Calculated properties

Si2Se3S (Cm, No. 8), P_Si
functional: r2SCAN+rVV10 with HSE06 band edges
PL FWHM (300 K, electron capture, initial charge +1): 0.37 eV

Nb4ScB6P2 (P-6m2, No. 187)
functional: r2SCAN
enthalpy of formation: -0.9 eV per atom

Ba2CmTaO6 (R-3, No. 148)
functional: r2SCAN
E_hull: 0.0 meV atom⁻¹
cohesive energy: 6.64 eV per atom
ρ: 8.45 g/cc
total magnetic moment: 0.00 μB per formula unit
formation energy with SOC: -3.345 eV per atom

RhLa4Se3 (Cmmm, No. 65)
functional: r2SCAN+rVV10
unscreened Drude plasma energy: 2.51 eV
smallest principal Drude plasma energy ħω_p: 1.87 eV
lowest volume plasmon energy Ep: 11.52 eV
solar absorptance at zero transmittance: 62 %
visible light transmission (VLT) through a 10 nm film: 56 %
width of the photon-energy range with hyperbolic dispersion: 0.00 eV

TaZr3N (Pm-3m, No. 221)
functional: SG4
volume: 18 Å3/atom

Mg4Ca2Sr3 (P-3m1, No. 164)
functional: r2SCAN
second-order elastic constant C11: 39.1 GPa
second-order elastic constant C12: 14.7 GPa
second-order elastic constant C13: 8.4 GPa
second-order elastic constant C33: 43.4 GPa
second-order elastic constant C44: 8.2 GPa
second-order elastic constant C14: -6.2 GPa

BaGeP (P21/m, No. 11)
functional: r2SCAN+rVV10
Ba-site Vzz: 7.22 ×10²¹ V/m²
(Vxx − Vyy)/Vzz at the Ba site: 0.11
modulus of the barium nuclear quadrupole coupling e²Qq/h: 41.2 MHz
Ba NQR frequency ν_NQR (highest line): 20.6 MHz
Ge-site Vzz: -13.5 ×10²¹ V/m²
(Vxx − Vyy)/Vzz at the Ge site: 0.02

AlCoAg2F7 (P-1, No. 2)
functional: HSE06
max. abs. magnetic moment per Co atom (within atomic spheres): 2.66 Bohr magnetons